crystal & space group & method & volume of the conventional unit cell [Å³] & number of atoms in the cell \\
\hline
L10 NiPt & P4/mmm, tetragonal & PET-OMat-S (machine-learned potential) & 26.63 & 2 \\